First-principles data

Q: What does r²SCAN give for VF₃ in Cmcm (remark: the magnetic order is undecided)?
A: The magnetic moment is 2.0 μB per formula unit.

Q: What does PBE give for CoFe in Pm-3m?
A: The total magnetization is 4.53 μB per formula unit.

Task: estimate the r2SCAN+U result for Cu(HSO₄)₂ in P2₁/c (remark: the magnetic order is undecided).
Answer: M_tot per f.u. 1.00 Bohr magnetons

Task: estimate the DD-r2SCANH result for NiGeO3 in R32 (remark: another spin order may be lower).
Answer: net magnetic moment 2.0 μB/formula unit

Task: estimate the r2SCAN+rVV10 result for LiCu₅Be(BF₄)F₁₂ in P1.
Answer: net magnetic moment 0.00 μB per formula unit

Q: What does PBE give for NiHf₂N₂ in I4/mmm?
A: The total magnetic moment per formula unit is 0.00 μB.

Q: What does r2SCAN+U give for ilmenite-type MnSnO3 in R-3?
A: The magnetic moment per formula unit is 0.00 μB.

Q: What does r²SCAN give for fluorite-type CoSi2 in Fm-3m?
A: The total magnetic moment is 0.00 μB per formula unit.

Task: estimate the r²SCAN result for berthierite (FeSb₂S₄).
Answer: total magnetic moment 0.00 μB/formula unit

Task: estimate the rVV10 result for cubic Gd₂O₃.
Answer: magnetic moment 0.00 μB/formula unit

Q: What does HSE06 give for LiCoCrO₄ in Imma?
A: The total spin moment per formula unit is 2.00 μB.

Q: What does LDA give for Ru₂Co₄InAl in R3̄m (remark: another spin order may be lower)?
A: The total magnetic moment is 7.7 μB per formula unit.

Q: What does HSE06 give for double perovskite Sr2AlTaO6 in Fm-3m?
A: The total spin moment is 0.00 μB per formula unit.

Q: What does PBE give for BC₂N in Amm2?
A: The M_tot per f.u. is 0.00 Bohr magnetons.

Q: What does HSE06+D3 give for RbGeBr₃ in R3m?
A: The magnetic moment is 0.00 μB per formula unit.

Task: estimate the revPBE result for FeCo2Ni in P-6m2 (remark: another spin order may be lower).
Answer: magnetic moment per formula unit 6.33 μB

Task: estimate the r²SCAN result for CdNb₆S₈ in P3̄.
Answer: total magnetic moment per formula unit 0.00 μB

Task: estimate the r2SCAN+rVV10 result for GeSeS in I212121.
Answer: magnetic moment 0.00 μB per formula unit

Q: What does rev-vdW-DF2 give for CsGaBr3 in R-3m?
A: The total magnetic moment per formula unit is 0.00 μB.

Q: What does r²SCAN give for MnCoPtAl in F-43m?
A: The magnetic moment is 5.01 μB/formula unit.

Task: estimate the r²SCAN result for NaCaY2Mn2Zr2O12 in Cc.
Answer: magnetic moment per formula unit 7.0 μB

Task: estimate the HSEsol result for Hg₇Zn₂₄GeSe₃₂ in Cm.
Answer: net magnetic moment 0.00 μB/formula unit

Q: What does HSE06+D3 give for Cs₃Be₂AsS₂ in C2/m?
A: The total magnetization is 0.00 μB per formula unit.

Q: What does r2SCAN+rVV10 give for Y₃CI₄ in C2/m?
A: The net magnetic moment is 0.00 μB/formula unit.

Task: estimate the r2SCAN+rVV10 result for GaGeTe in R3̄m.
Answer: net moment 0.00 μB/formula unit

Q: What does PBEsol give for TiNiCo₆ in Fm3̄m?
A: The net magnetic moment is 8.44 μB/formula unit.

Task: estimate the r²SCAN result for RbCu₂F₇ in P2/c.
Answer: net magnetic moment 0.00 μB per formula unit

Task: estimate the r2SCAN+rVV10 result for KBi₂O₃I in P6mm.
Answer: net magnetic moment 0.00 μB per formula unit

Task: estimate the r²SCAN result for Hf₃Fe₂Si₃ in Cmcm.
Answer: magnetic moment per formula unit 0.00 μB

Task: estimate the r²SCAN result for SrCaAg in Pnma.
Answer: total magnetic moment per formula unit 0.00 μB

Task: estimate the LDA result for OsF₆ in R3̄ (remark: another spin order may be lower).
Answer: net moment per formula unit 2.00 μB

Q: What does r²SCAN give for Mn3BN3 in P4/mmm (remark: another spin order may be lower)?
A: The magnetic moment per formula unit is 10.74 μB.